Crystal & Space group & Case & Theory & Remark & Result \\
\hline
SrHfO3 & R-3c & electrons & HSE06 with spin–orbit coupling & - & maximum power factor divided by relaxation time at room temperature 8.5 ×10¹⁰ W/(m K² s); maximum power factor divided by relaxation time at 600 K 31 ×10¹⁰ W/(m K² s); maximum power factor divided by relaxation time at 900 K 62 ×10¹⁰ W/(m K² s) \\
amorphous C72Si28 at 2.176 g/cm³ & - & - & r2SCAN+rVV10 & a learned potential made the glass; this method failed its lab check; its conductivities tend to be low & kAF (T = 600 K) 1.25 W/(m·K) \\
Bi2OS2 & Cmc2_1 & - & r2SCAN shifted to the HSE06 gap & - & index of refraction along a at a wavelength of 589 nm 3.78; RI at 589 nm (along b) 3.66; refractive index nc at 589 nm 3.34 \\
KIn3Cr2O8(OH)6 & R-3m & - & DFT (r2SCAN) & - & Vzz at the K nucleus -1.17 ×10²¹ V/m²; η of the EFG at K 0.00; magnitude of the K quadrupole coupling constant 1.70 MHz; maximum potassium nuclear quadrupole resonance (NQR) frequency 0.852 MHz; Vzz at the In nucleus 9.13 ×10²¹ V/m²; η of the EFG at In 0.20 \\
LiPaF6 & R-3 & - & DFT (r2SCAN) & - & electron occupation of the 6d subshell per protactinium atom 1.3; protactinium 6d band centre (filled states only, valence band top at zero) -2.35 eV; electron occupation of the 5f subshell per protactinium atom 1.3; protactinium 5f band centre (filled states only, valence band top at zero) -1.42 eV; electron occupation of the 2p subshell per fluorine atom 5.4; fluorine 2p band centre (filled states only, valence band top at zero) -1.42 eV \\
PdS2 on BiTeI & - & - & r2SCAN+rVV10 & - & interlayer binding energy 12.62 meV/Å^2; van der Waals gap 3.392 Å \\
Ca2Pd3AgSn4 & P-4m2 & - & DFT (r2SCAN) & metallic, and in good metals electrons carry most of the heat & longitudinal sound velocity 3.70 km/s; shear sound velocity 1.39 km/s; vm 1.57 km/s; θD 166 K; κ_min 0.45 W/(m·K) \\
zincblende aluminum arsenide & - & - & a fit to the RPA's screening (on r2SCAN's bands) & - & range-separation parameter 1.17 Å⁻¹ \\
VMoPt4 & Pmmm & - & DFT (r2SCAN) & - & elastic stiffness constant C11 487 GPa; elastic stiffness constant C12 197 GPa; elastic stiffness constant C13 113 GPa; elastic stiffness constant C22 410 GPa; elastic stiffness constant C23 222 GPa; elastic stiffness constant C33 465 GPa \\
WFe2 & Fd-3m & - & DFT (r2SCAN) & - & distance between nearest iron atoms 2.39 Å; minimum W–Fe interatomic distance 2.80 Å \\
K2Ag2TiTe4 & C222 & - & r2SCAN+rVV10 & - & ⟨V_Bader⟩(K) 23.4 Å³; ⟨V_Bader⟩(Ag) 24.1 Å³; ⟨V_Bader⟩(Ti) 12.1 Å³; ⟨V_Bader⟩(Te) 45.3 Å³ \\
CsPuF3 & C2/m & - & r2SCAN shifted to the HSE06 gap & - & theoretical absorption onset relative to the band gap 0.02 eV; coefficient of direct absorption for 589 nm light 21 per μm; ideal solar cell efficiency for a 0.5 μm thick absorber with direct absorption only 27.0 % \\